SnPSeS2 (space group Pc) / r2SCAN+rVV10 / unit cell volume: 485.4 Å³ / number of formula units Z: 4
Ga$_{4}$IrLa (space group Cmcm, No. 63) / r²SCAN / unit cell volume (24 atoms): 461.5 Å³ / volume per atom: 19.23 Å³
CrSe2 (space group P-3m1) / r²SCAN / unit cell volume (Z = 1): 62.61 Å³
NiTiGe half-Heusler / GGA-PBE / unit cell volume (Z = 4): 181.6 Å³
Sr6GeO8 (space group Fm-3m) / r²SCAN / unit cell volume: 1005 Å³ / number of formula units Z: 4
Ta4GeSi (space group I422) / r²SCAN / unit cell volume: 196.4 Å³ / number of atoms in the cell: 12 / volume per atom: 16.36 Å³
Pb$_{2}$Au (space group Fm-3m, No. 225) / r²SCAN / unit cell volume: 339.1 Å³ / number of formula units Z: 4 / volume per atom: 28.26 Å³
Au$_{3}$Mg$_{2}$Ba (space group P6/mmm, No. 191) / r²SCAN / unit cell volume: 137.9 Å³ / number of formula units Z: 1 / volume per atom: 22.99 Å³
NbBiC$_{2}$ (space group P6$_{3}$mc, No. 186) / rev-vdW-DF2 / unit cell volume (8 atoms): 155.2 Å³
Na2LiSb (space group P63/mmc) / vdW-DF-cx / unit cell volume: 210.2 Å³ / number of formula units Z: 2
RbOsCl6 (space group F-43m) / r2SCAN+rVV10 / unit cell volume (32 atoms): 935.0 Å³
Cr$_{3}$NbC$_{4}$ (space group Pm-3m, No. 221) / MACE-MPA-0 (machine-learned potential) / unit cell volume: 74.34 Å³ / number of formula units Z: 1
PdO$_{2}$ (space group I4$_{1}$/amd, No. 141) / GGA-PBEsol / unit cell volume (Z = 4): 149.3 Å³
KCl / DFT-LDA / unit cell volume: 222.3 Å³ / number of formula units Z: 4
Mn$_{4}$Mg$_{5}$Li$_{22}$N$_{18}$ (space group P1, No. 1) / r2SCANh / unit cell volume: 483.6 Å³ / number of atoms in the cell: 49 / volume per atom: 9.870 Å³
BaCaLa2Ni (space group P4/mmm) / r²SCAN / unit cell volume (Z = 1): 187.7 Å³
AgCuBa$_{3}$ (space group P-6m2, No. 187) / r²SCAN / unit cell volume (Z = 1): 224.8 Å³
Al$_{2}$Ta (space group Cmmm, No. 65) / BLYP / unit cell volume (Z = 4): 203.1 Å³
Mo2N (space group I41/amd) / vdW-DF2 / unit cell volume: 155.2 Å³ / number of formula units Z: 4
InTi$_{2}$S (space group R3m, No. 160) / BLYP / unit cell volume (hexagonal axes, Z = 3): 227.2 Å³
ThZr2O6 (space group P-31m) / SevenNet-0 (machine-learned potential) / unit cell volume (Z = 1): 131.6 Å³ / volume per atom: 14.62 Å³
AgDySb$_{2}$ (space group P4/nmm, No. 129) / r2SCAN+rVV10 / unit cell volume: 191.6 Å³ / number of formula units Z: 2
MgSe (space group P4332) / r2SCAN+rVV10 / unit cell volume: 340.3 Å³ / number of formula units Z: 4
Sr3UO6 (space group P21/c) / r2SCAN+U / unit cell volume: 323.4 Å³ / number of atoms in the cell: 20